DFT results

CaZn2 (Imma) by DFT-r2SCAN → ΔEf -0.32 eV atom⁻¹; vs experiment: formation enthalpy = -22.5 kcal/mol (298 K)
orthorhombic Na2AcInS4 (Imma) by DFT-r2SCAN → ΔEf -1.54 eV atom⁻¹
monoclinic Y5Au2 (C2/c) by DFT-r2SCAN → ΔEf -0.58 eV atom⁻¹
MgLa2ZrO6 (R-3) by DFT-PBEsol → ΔEf -3.36 eV atom⁻¹